| Compound | Space group | System | Functional | Remark | Formation energy from the elements [eV/atom] | expt. |
|---|---|---|---|---|---|---|
| cubic K$_2$HgC$_4$N$_4$ | Fd-3m | - | r²SCAN | - | -0.01 | formation enthalpy -32.2 kJ/mol |
| monoclinic NpLi$_2$Cs$_2$S$_4$ | C2/m | - | r2SCAN+rVV10 | - | -1.70 | - |
| cubic ZnLaCaGe | F-43m | - | r²SCAN | - | -0.55 | - |
| orthorhombic Al$_3$Tb$_2$Ge$_4$ | Cmce | - | r²SCAN | - | -0.48 | - |
| monoclinic NaK$_2$Rb$_3$Br$_6$ | C2/m | - | r2SCAN+rVV10 | - | -1.93 | - |
| NiAu2Zn | P4/mmm | - | DFT-LDA | doubtful: it includes the strain energy of another functional's geometry | -0.15 | - |
| hexagonal Bi$_3$In$_3$Sc$_{10}$ | P-62m | - | r²SCAN | - | -0.61 | - |
| rhombohedral SrCs$_2$As$_2$O$_6$ | R-3m | - | r²SCAN | - | -2.01 | - |
| rhombohedral MnMgNa$_2$Cl$_6$ | R3 | - | r2SCAN+U | - | -1.95 | - |
| NiCrO3 | P-1 | - | r2SCAN+U | - | -1.71 | - |
| Zr4PdPt3Ge4 | Pm | - | PET-OMat-S (machine-learned potential) | - | -0.97 | - |
| CsCl-type YTl | Pm-3m | no spin | r²SCAN | - | -0.45 | - |